DFT results

Q: What does hybrid DFT (HSE06) give for CePaN2Se (I4mm, no. 107)?
A: The size of the largest magnetic moment inside any cerium atomic sphere is 0.88 μ_B.

Q: What does hybrid DFT (HSE06) give for K3Na3ScCl8 (R-3m)?
A: The size of the largest magnetic moment inside any scandium atomic sphere is 0.69 μ_B.

Q: What does hybrid DFT (HSE06) give for VP2O7 (P-1, no. 2)?
A: The size of the largest magnetic moment inside any vanadium atomic sphere is 0.79 μ_B.

Q: What does hybrid DFT (HSE06) give for Rb3CeF6 (Fm-3m, no. 225)?
A: The size of the largest magnetic moment inside any cerium atomic sphere is 0.93 μ_B.

Task: estimate the hybrid DFT (HSE06) result for Tl2MnGeF6 (Fm-3m, no. 225).
Answer: size of the largest magnetic moment inside any manganese atomic sphere 4.25 μ_B

Q: What does hybrid DFT (HSE06) give for MoP3O9 (Cc, no. 9)?
A: The size of the largest magnetic moment inside any molybdenum atomic sphere is 1.77 μ_B.

Task: estimate the hybrid DFT (HSE06) result for C7H8CuN4S2 (P-1, no. 2).
Answer: size of the largest magnetic moment inside any copper atomic sphere 0.59 μ_B

Q: What does hybrid DFT (HSE06) give for TlFeF6 (P-31c, no. 163)?
A: The size of the largest magnetic moment inside any iron atomic sphere is 4.13 μ_B.

Q: What does hybrid DFT (HSE06) give for SrRhOsO6 (P312)?
A: The size of the largest magnetic moment inside any osmium atomic sphere is 0.51 μ_B.

Task: estimate the hybrid DFT (HSE06) result for Ag2BiTeO6 (R-3, no. 148).
Answer: size of the largest magnetic moment inside any oxygen atomic sphere 0.12 μ_B

Q: What does hybrid DFT (HSE06) give for brannerite UTi2O6?
A: The size of the largest magnetic moment inside any uranium atomic sphere is 1.69 μ_B.

Q: What does hybrid DFT (HSE06) give for AgBrCl (Cm, no. 8)?
A: The size of the largest magnetic moment inside any silver atomic sphere is 0.34 μ_B, the size of the largest magnetic moment inside any bromine atomic sphere is 0.28 μ_B and the size of the largest magnetic moment inside any chlorine atomic sphere is 0.20 μ_B.

Q: What does hybrid DFT (HSE06) give for BaV2F6 (P-31m, no. 162)?
A: The size of the largest magnetic moment inside any vanadium atomic sphere is 2.29 μ_B.

Q: What does hybrid DFT (HSE06) give for CeB2O4F (Pbca, no. 61)?
A: The size of the largest magnetic moment inside any cerium atomic sphere is 0.94 μ_B.

Q: What does hybrid DFT (HSE06) give for Rb3LiV2Cl9 (C2/m, no. 12)?
A: The size of the largest magnetic moment inside any vanadium atomic sphere is 2.36 μ_B.

Task: estimate the hybrid DFT (HSE06) result for Ti2VO5 (Cmcm).
Answer: size of the largest magnetic moment inside any vanadium atomic sphere 1.77 μ_B and size of the largest magnetic moment inside any titanium atomic sphere 0.25 μ_B

Task: estimate the hybrid DFT (HSE06) result for CeVO4 (I41/amd, no. 141).
Answer: size of the largest magnetic moment inside any cerium atomic sphere 0.95 μ_B

Q: What does hybrid DFT (HSE06) give for PtGaO4 (I41md, no. 109)?
A: The size of the largest magnetic moment inside any platinum atomic sphere is 0.31 μ_B and the size of the largest magnetic moment inside any oxygen atomic sphere is 0.17 μ_B.

Task: estimate the hybrid DFT (HSE06) result for Na2ZrOsO6 (Fm-3m, no. 225).
Answer: size of the largest magnetic moment inside any osmium atomic sphere 0.85 μ_B

Q: What does hybrid DFT (HSE06) give for Bi2FeInO6 (R3, no. 146)?
A: The size of the largest magnetic moment inside any iron atomic sphere is 4.00 μ_B and the size of the largest magnetic moment inside any oxygen atomic sphere is 0.12 μ_B.